First-principles data

Within r2SCAN, K2AuCuSe2 (C2/m) is found to have a volume of the unit cell (12 atoms) of 374.9 Å³.
Zr3TiO8 (I-42m, No. 121) was studied in PBEsol, where its volume of the unit cell (24 atoms) equals 262.2 Å³.
GeTiSe4 (Cmmm, No. 65) was studied in SevenNet-0 (machine-learned potential), where its volume of the unit cell equals 289.4 Å³, its number of atoms in the cell equals 12 and its volume per atom equals 24.12 Å³.
Y4AsP2Se (P2/m, No. 10) was studied in LDA, where its volume of the unit cell equals 176.3 Å³ and its number of formula units Z equals 1.